Simulation summary

Rh2GaAl in Fm-3m by DFT (r2SCAN) → volume of the unit cell 213.6 Å³, number of formula units Z 4
CeTeH in #194 by DFT (PBEsol) → volume of the conventional unit cell 122.5 Å³, number of formula units Z 2
Sc2RuPd in P4/mmm by rev-vdW-DF2 → cell volume V (Z = 1) 67.63 Å³, volume per atom 16.91 Å³
Ruddlesden-Popper Ba2SnO4 by DFT (PBE) → cell volume 244.7 Å³, number of formula units Z 2
Mo2CSi in R-3m by DFT (PBE) → cell volume (hexagonal axes, Z = 3) 156.0 Å³
CeN in #225 by DFT (r2SCAN) → cell volume (Z = 4) 131.1 Å³
YScCu2Ga2 in #164 by vdW-DF3-opt1 → volume of the unit cell (6 atoms) 103.6 Å³
Zr2Co5B4 in #69 by DFT (r2SCAN) → unit cell volume 458.0 Å³, number of formula units Z 4
Cu2InGaO4 in #166 by CAM-B3LYP → unit cell volume (hexagonal axes) 594.4 Å³, number of atoms in the cell 48, volume per atom 12.38 Å³
hexagonal close-packed Ir by TM → unit cell volume (2 atoms) 28.29 Å³
rocksalt NpS by HSE12s (remark: doubtful: the cells may be in different spin or electronic states, so their differences needn't come from the stated change) → unit cell volume 167.5 Å³, number of formula units Z 4, volume per atom 20.94 Å³
Zn6S3Se2Te in P3m1 by HISS → unit cell volume (Z = 1) 264.4 Å³
Sc3InAl2N6 in #38 by PET-MAD-S 1.6 (machine-learned potential) → unit cell volume 254.6 Å³, number of atoms in the cell 24
W in #229 by DFT (PBEsol) → unit cell volume (2 atoms) 31.45 Å³
ScTi3N5 in #2 by DFT (r2SCAN) → cell volume V 197.5 Å³, number of formula units Z 2
Hf3Co in #121 by DFT (r2SCAN) → volume of the conventional unit cell (32 atoms) 601.0 Å³
PdPt5 in #12 by hybrid DFT (HSE06) → unit cell volume 180.7 Å³, number of atoms in the cell 12
CaAg2Se2 in P-3m1 by PET-OMAD-S (machine-learned potential) → unit cell volume (5 atoms) 110.9 Å³, volume per atom 22.18 Å³
L12 Pt3Sn in Pm-3m by DFT (PBE) → unit cell volume (4 atoms) 66.82 Å³
Ti2NbPd in #225 by DFT (r2SCAN) → volume of the unit cell 255.8 Å³, number of formula units Z 4, volume per atom 15.99 Å³
Cu4AgAl5 in #123 by DFT (PBEsol) → cell volume 136.6 Å³, number of formula units Z 1
ZnBe3Te4 in #215 by r2SCAN+rVV10 → cell volume V 190.5 Å³, number of formula units Z 1
fluorite-type PtAl2 in #225 by DFT (r2SCAN) → cell volume 205.8 Å³, number of formula units Z 4
Zr8Co6PdPt in #10 by DFT (PBEsol) (remark: doubtful) → volume of the conventional unit cell 259.4 Å³, number of formula units Z 1
Zr2MoC3 in C2/m by DFT (r2SCAN) → cell volume 287.8 Å³, number of atoms in the cell 24
TaW2N3 in #8 by DFT (r2SCAN) → unit cell volume (Z = 2) 125.2 Å³, volume per atom 10.43 Å³
Ag6MgS4 in #137 by r2SCAN+rVV10 → cell volume 453.4 Å³, number of formula units Z 2
NiAl5O9 in Cc by r2SCAN+U → unit cell volume (Z = 4) 516.6 Å³
ZB GaAs by DFT (PBEsol) → cell volume (Z = 4) 184.2 Å³
NbO2F in #123 by CHGNet 0.3.0 (machine-learned potential) → cell volume 63.49 Å³, number of atoms in the cell 4, volume per atom 15.87 Å³
Ag2GaAlO4 in #11 by DFT (r2SCAN) → cell volume V (80 atoms) 918.4 Å³, volume per atom 11.48 Å³
Zr3Ag in #221 by DFT (r2SCAN) → conventional cell volume 85.08 Å³, number of atoms in the cell 4